Calculated properties

AFQMC on the volume (with the RPA's size correction and r²SCAN's curve) gives MgCdZn2Se4 [#121] a V_AFQMC of 24.77 Å³/atom and a bulk modulus from auxiliary-field quantum Monte Carlo of 59 GPa.